LiGaOTe (space group P3m1) was studied in DFT-PBE, where its cell volume V (Z = 1) equals 73.76 Å³.

Within PBE+D3(BJ), trigonal HfTe₂ (space group P3̄m1) is found to have a volume of the unit cell of 85.65 Å³ and a number of atoms in the cell of 3.